Crystal	Space group	System	Theory	Remark	Theoretical band gap [eV]	measured
tetragonal K2MgSnS4	I-4	-	r²SCAN	-	3.05	-
rhombohedral GeSb2Se2Te2	R3m	-	HSE03	-	0.46	-
Ni3ZnN	Pm-3m	-	GGA-PBEsol	-	0.00	band gap = 0 eV (perovskite, a metal, no gap)
tetragonal BaNb4O6	P4/mmm	-	r²SCAN	-	0.00	-
BeB2O4	Cc	no spin	r²SCAN	-	8.39	-
monoclinic LiGeTaO5	Cc	start: r²SCAN	GW (G0W0@r2SCAN)	-	6.12	-
AlB2-type ZrB2	P6/mmm	-0.8% [11-20] uniaxial strain	r²SCAN	-	0.00	-
orthorhombic PrTa3O9	Cmmm	-	r²SCAN	4f levels left out	3.05	-